- orthorhombic HgVO3 [#62]: r2SCAN+U total spin moment 0.00 μB per formula unit
- hexagonal LaCrGe3 [#194]: r2SCAN meta-GGA (remark: other calculations of this phase find no net moment) magnetic moment per formula unit 1.57 μB